{"compound": "ScZrCoRh", "space_group": "F-43m", "method": "r²SCAN", "3d-projected local density of states at the Fermi level per eV per scandium atom": 0.25, "4d-projected local density of states at the Fermi level per eV per zirconium atom": 0.53, "3d-projected local density of states at the Fermi level per eV per cobalt atom": 0.14, "4d-projected local density of states at the Fermi level per eV per rhodium atom": 0.18}
{"compound": "TiFeC", "space_group": "P-62m", "method": "r²SCAN", "3d-projected local density of states at the Fermi level per eV per titanium atom": 0.54, "3d-projected local density of states at the Fermi level per eV per iron atom": 0.58, "2p-projected local density of states at the Fermi level per eV per carbon atom": 0.15}